Simulation summary

According to r2SCAN+rVV10, Ni2Bi [Pmma] has a unit-cell volume of 807.7 Å³, a number of formula units Z of 14 and a volume per atom of 19.23 Å³.